Computed values

Task: estimate the PBEsol+D3(BJ) result for Li3Sb (Immm, orthorhombic).
Answer: conventional cell volume 127.7 Å³ and number of atoms in the cell 8

Task: estimate the GGA-PBEsol result for O5ReY2 (P4/n, tetragonal).
Answer: volume of the unit cell 397.9 Å³ and number of formula units Z 4

Task: estimate the HSE06 result for BaSnWO6 (P312).
Answer: conventional cell volume (9 atoms) 141.8 Å³ and volume per atom 15.76 Å³

Q: What does PW91 give for Mg2SSe (F-43m, cubic)?
A: The volume of the conventional unit cell is 1592 Å³ and the number of atoms in the cell is 64.

Task: estimate the revTPSS result for GaInAsSb (R3m).
Answer: cell volume (hexagonal axes) 344.4 Å³ and number of formula units Z 3

Task: estimate the vdW-DF-cx result for Y2InTe4 (P3m1).
Answer: cell volume (7 atoms) 230.0 Å³

Task: estimate the r2SCAN+D3(BJ) result for CdF2I2Rb2 (I4/mmm, tetragonal).
Answer: unit cell volume 390.6 Å³ and number of atoms in the cell 14

Q: What does r²SCAN give for MoSi2-type Ni2Ta?
A: The cell volume is 77.28 Å³ and the number of atoms in the cell is 6.

Task: estimate the optB88-vdW result for AuPd2Sn (P4/mmm, tetragonal).
Answer: unit-cell volume 69.23 Å³, number of formula units Z 1 and volume per atom 17.31 Å³

Q: What does MACE-MPA-0 (machine-learned potential) give for AlGaSb2 (P3m1, trigonal)?
A: The unit cell volume (4 atoms) is 119.4 Å³.

Task: estimate the r²SCAN result for PtSSi (Pca2_1, orthorhombic).
Answer: unit cell volume 196.1 Å³, number of atoms in the cell 12 and volume per atom 16.34 Å³

Q: What does GGA-PBEsol give for Mg5S6Sr (C2/m, monoclinic)?
A: The unit cell volume is 454.2 Å³ and the number of atoms in the cell is 24.

Q: What does LDA give for BN (Fmm2, orthorhombic)?
A: The unit cell volume (8 atoms) is 70.70 Å³.

Q: What does r²SCAN give for C6Cs2MnN6Y (Fm-3m, cubic)?
A: The unit cell volume is 1255 Å³, the number of formula units Z is 4 and the volume per atom is 19.61 Å³.

Task: estimate the r²SCAN result for chalcopyrite CdGeP2.
Answer: cell volume V (16 atoms) 359.5 Å³ and volume per atom 22.47 Å³

Task: estimate the r2SCAN+rVV10 result for Cd5Se4Te (I-4, tetragonal).
Answer: volume of the unit cell (20 atoms) 591.0 Å³

Q: What does r²SCAN give for TlLuTa2O8 (C2)?
A: The unit cell volume is 290.6 Å³ and the number of formula units Z is 2.

Task: estimate the r²SCAN result for Na3Pd4Ge4 (I-43m).
Answer: conventional cell volume 445.5 Å³ and number of formula units Z 2

Q: What does SCAN give for ZnAg2Ge (Fm-3m)?
A: The conventional cell volume is 267.3 Å³ and the number of formula units Z is 4.

Task: estimate the GAM result for O8PbSrW2 (I-4, tetragonal).
Answer: cell volume 378.0 Å³, number of atoms in the cell 24 and volume per atom 15.75 Å³

Q: What does MACE-MPA-0+D3(BJ) (machine-learned potential) give for H3LiS2 (C2/m, monoclinic) (remark: doubtful: it relaxed to a cell whose proportions differ from the given one's by over 8%)?
A: The unit cell volume (24 atoms) is 373.9 Å³ and the volume per atom is 15.58 Å³.

Task: estimate the PET-MAD-S 1.6 (machine-learned potential) result for Al2HfSi (Cmcm, orthorhombic).
Answer: cell volume V 261.9 Å³ and number of atoms in the cell 16

Task: estimate the rSCAN result for Cu2GaInO4 (P-3m1, trigonal).
Answer: conventional cell volume 98.25 Å³ and number of atoms in the cell 8

Task: estimate the revPBE result for B2 RuTi (Pm-3m).
Answer: unit cell volume 29.63 Å³, number of atoms in the cell 2 and volume per atom 14.81 Å³